[HISS] Ba2Cu (I4/mmm), on the lattice of Ba2Ag: lowest zone-center optical phonon frequency (negative if imaginary) = 42.84 1/cm
[r2SCAN] RuCu2 (P-3m1): lowest zone-center optical phonon frequency (negative if imaginary) = 105.3 1/cm, phonon-limited in-plane resistivity ρ_ab at 300 K = 12.86 μΩ cm, phonon contribution to the c-axis resistivity at 300 K = 16.69 μΩ cm, electron-phonon interaction constant lambda = 0.544, electronic mean free path ℓ at 300 K = 5.546 nm
[PBEsol] Ag2Al4Cu (P4/mmm, No. 123): lowest zone-center optical phonon frequency (negative if imaginary) = 66.85 1/cm
[HSE06] Pd7V (I4/mmm, No. 139), [110] axis strained uniaxially by +2%: lowest zone-center optical phonon frequency (negative if imaginary) = 58.66 1/cm
[HSE06] Au4Nb (I4/m, No. 87): lowest zone-center optical phonon frequency (negative if imaginary) = 81.95 1/cm
[HSE06] Ag2Ga2SeSTe2 (C2), +1% biaxial strain in the (001) plane, other dimensions held: lowest zone-center optical phonon frequency (negative if imaginary) = 28.48 1/cm
[BEEF-vdW] AgH3K (I4/mmm, No. 139): lowest zone-center optical phonon frequency (negative if imaginary) = 62.53 1/cm
[PBEsol] cubic antiperovskite Ca3GeO (Pm-3m, No. 221), [001] axis strained uniaxially by +1.5%: lowest zone-center optical phonon frequency (negative if imaginary) = 100.2 1/cm